Task: estimate the r2SCAN result for LiCuTe in F$\bar{4}$3m.
Answer: ρ 5.82 g/cc, formation energy ΔE$_{cp}$ relative to the most competing phases 16 meV per atom and E$_{coh}$ 3.20 eV atom⁻¹

Task: estimate the r²SCAN+rVV10 result for CsTl$_2$BrF$_2$ in P6$_3$/mmc.
Answer: ρ 6.80 g/cc, formation energy ΔE$_{cp}$ relative to the most competing phases 71 meV per atom and E$_{coh}$ 3.33 eV atom⁻¹

Q: What does r²SCAN+rVV10 give for TlVF3 in P63/mmc?
A: The ρ is 6.64 g/cc, the formation energy ΔE$_{cp}$ relative to the most competing phases is 108 meV per atom and the E$_{coh}$ is 4.55 eV atom⁻¹.

Experimentally, CsLuCdTe3 (Cmcm) has a density of 6.106 g/cm³ (orthorhombic, calculated from X-ray cell).
Q: What does r²SCAN+rVV10 give for CsLuCdTe$_3$ in Cmcm?
A: The ρ is 6.16 g/cc, the formation energy ΔE$_{cp}$ relative to the most competing phases is -13 meV per atom and the E$_{coh}$ is 3.61 eV atom⁻¹.

Measurements on FeF3 (R-3c) find a density of 3.52 g/cm³ (293 K).
Q: What does r²SCAN+U give for iron trifluoride (FeF$_3$) in Cmcm?
A: The ρ is 3.45 g/cc and the formation energy ΔE$_{cp}$ relative to the most competing phases is 93 meV per atom.

Task: estimate the PBEsol result for InSn4 in Cmmm.
Answer: ρ 7.36 g/cc and DOS at E$_F$ 0.49 per eV per atom

Task: estimate the r2SCAN result for Na$_2$WTcO$_6$ in P2$_1$/c.
Answer: ρ 6.28 g/cc, formation energy ΔE$_{cp}$ relative to the most competing phases 16 meV per atom and E$_{coh}$ 5.46 eV atom⁻¹

Q: What does r²SCAN+U give for FeRhF$_8$ in C2/m?
A: The ρ is 4.01 g/cc and the formation energy ΔE$_{cp}$ relative to the most competing phases is 80 meV per atom.

As measured, TeO3 (α) has a density of 5.07 g/cm³.
Q: What does r²SCAN+rVV10 give for tellurium trioxide (TeO$_3$) in Cmcm?
A: The ρ is 5.73 g/cc, the formation energy ΔE$_{cp}$ relative to the most competing phases is 130 meV per atom and the E$_{coh}$ is 3.65 eV atom⁻¹.

Q: What does r2SCAN give for BaCuO2 in Cmcm?
A: The ρ is 5.97 g/cc, the formation energy ΔE$_{cp}$ relative to the most competing phases is -7 meV per atom and the E$_{coh}$ is 4.75 eV atom⁻¹.

Q: What does PBE give for TaRh$_3$H in Pm$\bar{3}$m?
A: The ρ is 13.31 g/cc, the formation energy ΔE$_{cp}$ relative to the most competing phases is 7 meV per atom, the E$_{coh}$ is 6.00 eV atom⁻¹ and the DOS at E$_F$ is 0.61 per eV per atom.

Q: What does r²SCAN+rVV10 give for MnI$_2$·2H$_2$O in I$\bar{4}$m2?
A: The ρ is 3.84 g/cc, the formation energy ΔE$_{cp}$ relative to the most competing phases is 16 meV per atom and the E$_{coh}$ is 3.35 eV atom⁻¹.

Q: What does r2SCAN give for Cs$_2$Au$_2$Sb in P$\bar{3}$m1?
A: The ρ is 6.53 g/cc, the formation energy ΔE$_{cp}$ relative to the most competing phases is 36 meV per atom and the E$_{coh}$ is 2.66 eV atom⁻¹.

As measured, CaBr2 (Pnnm) has a density of 3.353 g/cm³ (orthorhombic, 298 K) and a cohesive energy of 3.76 eV per atom (heats of formation).
Q: What does r²SCAN+rVV10 give for CaCl2-type calcium bromide in Pnnm?
A: The ρ is 3.45 g/cc, the formation energy ΔE$_{cp}$ relative to the most competing phases is 6 meV per atom and the E$_{coh}$ is 4.02 eV atom⁻¹.

Task: estimate the r2SCAN result for Sc4Ag2ZnSn2 in P-3m1 (no spin).
Answer: ρ 5.95 g/cc, E$_{coh}$ 3.68 eV atom⁻¹ and DOS at E$_F$ 0.95 per eV per atom

Task: estimate the r2SCAN result for Ca3Ni4In4 in I-43m.
Answer: ρ 5.84 g/cc, formation energy ΔE$_{cp}$ relative to the most competing phases 15 meV per atom, E$_{coh}$ 3.49 eV atom⁻¹ and DOS at E$_F$ 0.47 per eV per atom

Q: What does r²SCAN+rVV10 give for GaNaTe2 in I-42d?
A: The ρ is 4.39 g/cc and the E$_{coh}$ is 2.98 eV atom⁻¹.

Task: estimate the PBE result for Cu$_2$MgMn$_3$O$_8$ in R$\bar{3}$m.
Answer: ρ 5.12 g/cc and E$_{coh}$ 4.82 eV atom⁻¹

Q: What does r²SCAN+rVV10 give for CsPd3Bi2 in P-3m1?
A: The ρ is 8.96 g/cc, the formation energy ΔE$_{cp}$ relative to the most competing phases is 11 meV per atom, the E$_{coh}$ is 3.56 eV atom⁻¹ and the DOS at E$_F$ is 0.49 per eV per atom.

Task: estimate the r²SCAN+rVV10 result for Heusler Rh2MnSn in Fm-3m.
Answer: ρ 10.42 g/cc, formation energy ΔE$_{cp}$ relative to the most competing phases -154 meV per atom, E$_{coh}$ 5.26 eV atom⁻¹ and DOS at E$_F$ 0.29 per eV per atom

Task: estimate the PBEsol result for copper tantalum nitride (CuTaN$_2$) in P2$_1$/m.
Answer: ρ 9.33 g/cc

Task: estimate the r2SCAN result for RhSiS in P2$_1$/c.
Answer: ρ 5.72 g/cc and E$_{coh}$ 5.09 eV atom⁻¹

Task: estimate the r2SCAN result for KNaFeO(PO$_4$) in P2$_1$/m.
Answer: ρ 2.65 g/cc, formation energy ΔE$_{cp}$ relative to the most competing phases 19 meV per atom and E$_{coh}$ 4.90 eV atom⁻¹

Task: estimate the r²SCAN+rVV10 result for KF$_3$ in R$\bar{3}$m.
Answer: ρ 2.84 g/cc and E$_{coh}$ 2.50 eV atom⁻¹